With PBEsol, we obtain for tetragonal BaCu2O2 (space group I4_1/amd) a volume of the conventional unit cell (Z = 4) of 322.4 Å³.
With SCAN+rVV10, we obtain for Mg2LaAg2 (space group I4/mmm) a volume of the conventional unit cell (10 atoms) of 231.8 Å³ and a volume per atom of 23.18 Å³.
Calculations on orthorhombic HfAu3 (space group Pmmn) with PBE yield a volume of the conventional unit cell of 147.0 Å³ and a number of atoms in the cell of 8.
With PBEsol, we obtain for orthorhombic ordered In0.5Ga0.5As0.75P0.25 (space group Fmm2) a volume of the conventional unit cell of 788.4 Å³ and a number of atoms in the cell of 32.
With PBE, we obtain for rhombohedral V2CO (space group R-3m) a volume of the conventional unit cell (hexagonal axes, 12 atoms) of 112.2 Å³.
With PBE, we obtain for hexagonal Cs2Pt (space group P6_3/mmc) a volume of the conventional unit cell of 244.0 Å³ and a number of formula units Z of 2.
Calculations on BeSiSb2 (space group Fdd2) with r2SCAN yield a volume of the conventional unit cell of 790.0 Å³ and a number of formula units Z of 8.
Calculations on triclinic Ba12Zn11PdZr2S28 (space group P1) with HSEsol yield a volume of the conventional unit cell of 1290 Å³ and a number of formula units Z of 1.
With r2SCAN, we obtain for tetragonal InPS4 (space group I-4) a volume of the conventional unit cell (Z = 2) of 299.6 Å³.
Calculations on Zn2InGa3O8 (space group R-3m) with r2SCAN+D4 yield a volume of the conventional unit cell (hexagonal axes, 42 atoms) of 454.4 Å³.
Calculations on vacancy-ordered double perovskite Cs2SnCl6 (space group Fm-3m) with PET-MAD-S 1.6+D3(BJ) (machine-learned potential) yield a volume of the conventional unit cell (36 atoms) of 1100 Å³.
Calculations on tetragonal Zr6Ti4CuAg (space group I4/mmm) with HISS yield a volume of the conventional unit cell of 479.9 Å³, a number of atoms in the cell of 24 and a volume per atom of 20.00 Å³.
With PET-OMAD-S (machine-learned potential), we obtain for trigonal Sn2C3Si3 (space group P3m1) a volume of the conventional unit cell of 135.4 Å³ and a number of formula units Z of 1.
With MACE-MPA-0+D3(BJ) (machine-learned potential), we obtain for chalcopyrite CuInS2 (space group I-42d) a volume of the conventional unit cell of 337.3 Å³ and a number of formula units Z of 4.
With HSE06, we obtain for orthorhombic YHfTiIr2 (space group F222) a volume of the conventional unit cell of 408.3 Å³ and a number of formula units Z of 4.
Calculations on NaTlO (space group P21/m) with r2SCAN+rVV10 yield a volume of the conventional unit cell of 114.4 Å³ and a number of atoms in the cell of 6.
With PBEsol, we obtain for triclinic SnO2 (space group P1) a volume of the conventional unit cell (12 atoms) of 322.9 Å³.
Calculations on AlB (space group R3m) with PET-OMat-S (machine-learned potential) yield a volume of the conventional unit cell (hexagonal axes, 12 atoms) of 135.3 Å³.
With MACE-MPA-0 (machine-learned potential), we obtain for HfZrCN (space group Pmm2) a volume of the conventional unit cell (8 atoms) of 98.99 Å³ and a volume per atom of 12.37 Å³.
With r2SCAN, we obtain for BaSrSi2O6 (space group P21) a volume of the conventional unit cell of 302.4 Å³ and a number of formula units Z of 2.
Calculations on cubic Pb2AlTaO6 (space group Fm-3m) with WC yield a volume of the conventional unit cell of 481.3 Å³, a number of formula units Z of 4 and a volume per atom of 12.03 Å³.
Calculations on monoclinic ThZrO4 (space group P2_1/m) with HSE06 yield a volume of the conventional unit cell of 149.2 Å³ and a number of atoms in the cell of 12.
Calculations on tetragonal ordered Ba0.5Ca0.5SnO3 (space group P4/mmm) with MACE-MPA-0 (machine-learned potential) yield a volume of the conventional unit cell of 140.4 Å³, a number of atoms in the cell of 10 and a volume per atom of 14.04 Å³.
With MACE-MPA-0 (machine-learned potential), we obtain for tetragonal LiCaMg2 (space group P4/mmm) a volume of the conventional unit cell (4 atoms) of 102.8 Å³.